First-principles data

According to r²SCAN+rVV10, MgSb₃ (Pmm2) has a formation energy of -0.10 eV/atom. According to r2SCAN, KTaP₂ (I4̄2d) has a formation energy of -0.42 eV/atom. At the r2SCAN level, Ca₃HgF₈ (Pm3̄m) shows a formation energy of -3.58 eV/atom. At the vdW-DF-C09 level, LaSeCl (Pmmn) shows a formation energy of -2.31 eV/atom. At the r2SCAN level, Ir2Co5 (C2/m) shows a formation energy of 0.01 eV/atom. According to r2SCAN, ZnAl₃GeN₅ (P1) has a formation energy of -1.09 eV/atom. According to r2SCAN, YSc₂Al₃ (P4/mmm) has a formation energy of -0.46 eV/atom. According to r2SCAN, Na₄RuO₄ (I4/m) has a formation energy of -1.45 eV/atom. According to r2SCAN, MnFe14Ge (Cmmm) has a formation energy of 0.00 eV/atom. At the r2SCAN level, Ba3Sr6In (P21/m) shows a formation energy of -0.07 eV/atom. At the rev-vdW-DF2 level, Te₂S₄ (Cmc2₁) shows a formation energy of 0.04 eV/atom. At the r2SCAN level, CaC₂ (Immm) shows a formation energy of -0.14 eV/atom. In experiments on CaC2 (tetragonal, I4/mmm), the formation enthalpy is -14.1 kcal/mol. According to r2SCAN, La₁₂Co₆Ni (Im3̄) has a formation energy of 0.04 eV/atom. At the AM05 level, K4Se3S (P3m1) shows a formation energy of -0.90 eV/atom. According to r²SCAN+rVV10, C15H17NO2 (P-1) has a formation energy of -0.17 eV/atom. At the r²SCAN+U+rVV10 level, CuMn₂Br₆ (Ibam) shows a formation energy of -0.87 eV/atom. According to SCAN, Li3AsSSe3 (Amm2) (Cm order with 42% unlike pairs) (remark: doubtful: it includes the strain energy of another functional's geometry) has a formation energy of -0.70 eV/atom. According to r²SCAN+U, CsK2YbCr2O8 (Cm) has a formation energy of -2.33 eV/atom. According to optB88-vdW, AgAlTe₂ (I4̄2d) has a formation energy of -0.36 eV/atom. According to r2SCAN, Ta3NbN2 (P3m1) has a formation energy of -0.91 eV/atom. According to r²SCAN+rVV10, Cs4TiSiAs4 (I222) has a formation energy of -0.73 eV/atom. According to r2SCAN, Ba₅Bi₂O₂ (P4/mmm) has a formation energy of -1.90 eV/atom. According to r2SCAN, Zr₄InAsN₂ (P6̄m2) has a formation energy of -1.37 eV/atom. At the r2SCAN level, RhCo₃Ag₃Au (P4̄m2) (remark: doubtful: it relaxed to a cell whose proportions differ from the given one's by over 8%) shows a formation energy of 0.28 eV/atom.